DFT results

Y4SbSe3 (Cmmm)
functional: r²SCAN+rVV10
width of the energy range where the principal components of Re ε differ in sign: 0.00 eV
mean imaginary part of the interband dielectric function from 800 to 2500 nm: 16

La2IrZn7 (P-4m2)
functional: r2SCAN
width of the energy range where the principal components of Re ε differ in sign: 0.00 eV
mean imaginary part of the interband dielectric function from 800 to 2500 nm: 50

La2Zn15Al2 (R-3m)
functional: r2SCAN
width of the energy range where the principal components of Re ε differ in sign: 0.00 eV
mean imaginary part of the interband dielectric function from 800 to 2500 nm: 46

CaLaCu2 (P63/mmc)
functional: r2SCAN
width of the energy range where the principal components of Re ε differ in sign: 0.00 eV
mean imaginary part of the interband dielectric function from 800 to 2500 nm: 27

Ba1 Mg2 Sr2 (P4/mbm)
functional: r2SCAN
width of the energy range where the principal components of Re ε differ in sign: 0.00 eV
mean imaginary part of the interband dielectric function from 800 to 2500 nm: 31

Al4 Cu1 La2 Rh3 (P4̄m2)
functional: r2SCAN
width of the energy range where the principal components of Re ε differ in sign: 0.00 eV
mean imaginary part of the interband dielectric function from 800 to 2500 nm: 39

Mg6Pt5Ga (Immm)
functional: r2SCAN
width of the energy range where the principal components of Re ε differ in sign: 0.00 eV
mean imaginary part of the interband dielectric function from 800 to 2500 nm: 39

BaNi2In (P63/mmc)
functional: r2SCAN
width of the energy range where the principal components of Re ε differ in sign: 0.05 eV
mean imaginary part of the interband dielectric function from 800 to 2500 nm: 16

Cu6 Y1 Zr1 (Pmm2)
functional: r2SCAN
width of the energy range where the principal components of Re ε differ in sign: 0.00 eV
mean imaginary part of the interband dielectric function from 800 to 2500 nm: 40

Au1 Mg2 Zn1 (Cmcm)
functional: r2SCAN
width of the energy range where the principal components of Re ε differ in sign: 0.00 eV
mean imaginary part of the interband dielectric function from 800 to 2500 nm: 51

CuAl (Cm)
functional: r2SCAN
width of the energy range where the principal components of Re ε differ in sign: 0.00 eV
mean imaginary part of the interband dielectric function from 800 to 2500 nm: 49

Cr1 Fe2 Rh1 (Pmm2)
functional: r2SCAN
width of the energy range where the principal components of Re ε differ in sign: 0.00 eV
mean imaginary part of the interband dielectric function from 800 to 2500 nm: 49